First-principles data

Calculations on NbAu2 (P6/mmm) with MACE-MPA-0 (machine-learned potential) yield a unit-cell volume of 52.50 Å³ and a number of atoms in the cell of 3.
With DFT (r2SCAN), we obtain for CoIn₄La (Cmcm) a unit-cell volume (Z = 4) of 549.9 Å³.
Calculations on CaCs₂F₂H₂ (I4/mmm) with DFT (r2SCAN) yield a cell volume V (Z = 2) of 316.5 Å³.
With DFT (r2SCAN), we obtain for Sc2GeTe4 (P-1) a unit cell volume (7 atoms) of 210.3 Å³.
With PBE+D3(BJ), we obtain for HfReS₂Se₂ (P6̄m2) a volume of the unit cell of 123.5 Å³, a number of formula units Z of 1 and a volume per atom of 20.58 Å³.
Calculations on V₃Zn₄ (P6/mmm) with DFT (LDA) yield a unit cell volume (7 atoms) of 92.34 Å³ and a volume per atom of 13.19 Å³.
Calculations on CaTh2Sc (P21/m) with DFT (r2SCAN) yield a unit cell volume of 1608 Å³ and a number of atoms in the cell of 48.
With hybrid DFT (HSE06), we obtain for GeLi₂Se₄Th (P2/m) a unit cell volume of 187.7 Å³, a number of formula units Z of 1 and a volume per atom of 23.46 Å³.
Calculations on In₂Se₃ (P6₃mc) with optB86b-vdW yield a volume of the conventional unit cell of 256.3 Å³, a number of formula units Z of 2 and a volume per atom of 25.63 Å³.
With DFT (r2SCAN), we obtain for CuPt₃RuTa (R3m) a volume of the unit cell (hexagonal axes, 18 atoms) of 274.0 Å³.
With PET-OMat-S (machine-learned potential), we obtain for SiGe5N8 (Pm) a unit cell volume (14 atoms) of 172.7 Å³.
With LAK, we obtain for FePTe (P2₁/c) a cell volume of 208.3 Å³ and a number of formula units Z of 4.
With DFT (r2SCAN), we obtain for alpha-O₅V₂ (Pmmn) a cell volume (14 atoms) of 175.8 Å³.
Calculations on Y2MgRe3 (P63/mmc) with DFT (r2SCAN) yield a cell volume (Z = 2) of 231.0 Å³.
Calculations on BaK₂Te₂ (P2₁2₁2₁) with rev-vdW-DF2 yield a unit cell volume (Z = 4) of 941.0 Å³.
With DFT-PBE, we obtain for InBAlN3 (P21) a unit cell volume of 122.9 Å³ and a number of atoms in the cell of 12.